r²SCAN with HSE06 band edges run on alpha-Ga4GeO8 in C2/m, N on O's site, site 4i at 0.11 0 0.7, in the growth that favours it most finished: midgap formation energy = 2.69 eV
r²SCAN with HSE06 band edges run on kesterite-type copper zinc tin sulphide, Al-for-Sn substitution, growth conditions most conducive to defect formation finished: midgap formation energy = 0.31 eV
r²SCAN with HSE06 band edges run on BaSi2P2 in P4_2mc, no. 105, Ge-for-P substitution, growth conditions most conducive to defect formation finished: midgap formation energy = 1.10 eV
r²SCAN+rVV10 with HSE06 band edges run on Li2Ba2SbAs in P-6m2, Ba on Li's site, site 1a at 0 0 0, in the growth that favours it most finished: midgap formation energy = 0.83 eV
r²SCAN with HSE06 band edges run on Pb4ZrTi3O12 in I4mm, Zr vacancy, in the growth that favours it most (remark: further charges may be stable) finished: midgap formation energy = 0.01 eV
r²SCAN with HSE06 band edges run on Mg2HfO4 in C2/m, Al on Mg's site, in the growth that favours it most (remark: further charges may be stable) finished: midgap formation energy = -1.48 eV
r²SCAN with HSE06 band edges run on bismuth pyrotitanate (Bi2Ti2O7) in C2/m, no. 12, Pb-for-Bi substitution, growth conditions most conducive to defect formation finished: midgap formation energy = 0.05 eV
r²SCAN with HSE06 band edges run on GaAlF6 in R-3, Ga on Al's site, in the growth that favours it most finished: midgap formation energy = 0.18 eV
r²SCAN with HSE06 band edges run on ScGa3N4 in Cm, no. 8, vanadium-for-Sc substitution, growth conditions most conducive to defect formation (remark: further charges may be stable) finished: midgap formation energy = -0.81 eV
r²SCAN with HSE06 band edges run on tetragonal silver gallium disulfide, antisite Ga on the Ag sublattice, growth conditions most conducive to defect formation (remark: further charges may be stable) finished: midgap formation energy = 1.04 eV
r²SCAN with HSE06 band edges run on Ba4TiN4 in P-1, no. 2, N monovacancy, Wyckoff 2i, x = 0.08, y = 0.64, z = 0.14, at equilibrium with the decomposition phases (remark: further charges may be stable) finished: midgap formation energy = 1.30 eV
r²SCAN with HSE06 band edges run on Zn2GaPN4 in I-4, no. 82, antisite N on the Ga sublattice, Δμ from equilibrium with the host's decomposition products finished: midgap formation energy = 8.33 eV
r²SCAN with HSE06 band edges run on K3Cd2SbO6 in C2/m, no. 12, Mn-for-Sb substitution, growth conditions most conducive to defect formation finished: midgap formation energy = 2.11 eV
r²SCAN+rVV10 with HSE06 band edges run on Ag2SnTe2S in Cmc2_1, no. 36, antisite S on the Te sublattice, growth conditions most conducive to defect formation finished: midgap formation energy = 0.17 eV
r²SCAN+rVV10 with HSE06 band edges run on CaAgBi in P6_3mc, no. 186, H in an interstitial position, growth conditions most conducive to defect formation finished: midgap formation energy = 1.33 eV
r²SCAN+rVV10 with HSE06 band edges run on CdInPSe in R3m, no. 160, Se monovacancy, growth conditions most conducive to defect formation finished: midgap formation energy = 1.38 eV
r²SCAN with HSE06 band edges run on Ge7Si25 in P1, no. 1, H in an interstitial position, growth conditions most conducive to defect formation finished: midgap formation energy = 2.16 eV
r²SCAN with HSE06 band edges run on Ca2LaNbO6 in Pc, no. 7, Zr-for-La substitution, growth conditions most conducive to defect formation (remark: further charges may be stable) finished: midgap formation energy = -0.03 eV
r²SCAN with HSE06 band edges run on marcasite ferrous disulfide, Se-for-S substitution, growth conditions most conducive to defect formation finished: midgap formation energy = 0.25 eV
r²SCAN+rVV10 with HSE06 band edges run on tetragonal bismuth(III) oxychloride, H in an interstitial position, growth conditions most conducive to defect formation finished: midgap formation energy = 0.79 eV
r²SCAN with HSE06 band edges run on CaAl2SiO6 in Cc, no. 9, F-for-O substitution, Wyckoff 4a (0.37, 0.22, 0.08), at the chemical potential limit that most favors the defect finished: midgap formation energy = -0.37 eV
r²SCAN+rVV10 with HSE06 band edges run on AlSiSe3 in P-31m, no. 162, P-for-Se substitution, growth conditions most conducive to defect formation finished: midgap formation energy = 1.25 eV
r²SCAN with HSE06 band edges run on CaMg2N2 in P-3m1, Mg vacancy, in the growth that favours it most finished: midgap formation energy = 1.76 eV
r²SCAN+rVV10 with HSE06 band edges run on Cd3TeS2 in Fdd2, no. 43, Te monovacancy, growth conditions most conducive to defect formation (remark: further charges may be stable) finished: midgap formation energy = 1.35 eV
r²SCAN+rVV10 with HSE06 band edges run on Ba2OSe in Pmn21, Ba vacancy, site 2a at 0 0.07 0, in the growth that favours it most finished: midgap formation energy = 0.33 eV
r²SCAN with HSE06 band edges run on Ca5P8 in C2/m, no. 12, O-for-P substitution, 4i site at (0.28, 0, 0.74), under the growth conditions most favorable for the defect finished: midgap formation energy = 1.19 eV
r²SCAN with HSE06 band edges run on YPS (Y2Si2O7) in P2_1/m, no. 11, As-for-Si substitution, 2e site, x = 0.71, y = 0.25, z = 0.13, in the growth limit that most favours the defect finished: midgap formation energy = 1.05 eV
r²SCAN with HSE06 band edges run on Sr2CuO2Br in R-3m, no. 166, antisite Cu on the Sr sublattice, growth conditions most conducive to defect formation finished: midgap formation energy = 1.08 eV
r²SCAN+rVV10 with HSE06 band edges run on Sr4Se3S in P4/mmm, no. 123, F-for-S substitution, growth conditions most conducive to defect formation (remark: further charges may be stable) finished: midgap formation energy = -0.20 eV
r²SCAN with HSE06 band edges run on CuScS2 in P3m1, no. 156, Sc interstitial, growth conditions most conducive to defect formation (remark: further charges may be stable) finished: midgap formation energy = 2.86 eV
r²SCAN with HSE06 band edges run on Mg2HgZnS4 in I-42m, no. 121, Li-for-Mg substitution, growth conditions most conducive to defect formation (remark: further charges may be stable) finished: midgap formation energy = 0.34 eV
r²SCAN with HSE06 band edges run on wurtzite gallium monophosphide, Si-for-P substitution, growth conditions most conducive to defect formation finished: midgap formation energy = 0.34 eV